Calculated properties

## RhSbS4 (C2/m)
r2SCAN+rVV10 results
layer electron affinity: 4.96 eV
layer thickness between outermost nuclei: 2.81 Å
layer strain when freed: -0.2 %
layer spacing in the crystal: 5.67 Å
shortest contact between layers: 3.60 Å